Compound & Symmetry & Case & Functional & Result \\
\hline
CaZrₓRh₁₋ₓO₃ (x = 0.25) & Pnma & randomly substituted solid solution & DFT-r2SCAN & heat of formation -2.3 eV atom⁻¹ \\
ScTa2Al4 & I4/mmm & on the lattice of ScTa2Ga4 & DFT-HSE06 & DOS within ~0.2 eV of EF 0.262 states/eV per atom \\
Ce3CoAlS7 & P63 & - & DFT-r2SCAN & heat of formation -1.9 eV atom⁻¹ \\
B₄O₇Sr & Pmn2₁ & - & DFT-r2SCAN & rms displacement of O along the a axis at 298 K 0.061 angstrom; rms displacement of O along the b axis at 298 K 0.064 angstrom; u_rms,∥c(O, 298 K) 0.062 angstrom \\